Calculated properties

- ZrIr3B4 (space group P63/m, no. 176): r2SCAN meta-GGA density 13.44 g/cm³, energy above competing phases 4 meV/atom, cohesive energy 7.05 eV/atom, states at Fermi level 0.32 per eV per atom
- Ta4PtP (space group P4/mcc, no. 124): r2SCAN meta-GGA density 15.96 g/cm³, energy above competing phases 103 meV/atom, cohesive energy 7.39 eV/atom, states at Fermi level 0.81 per eV per atom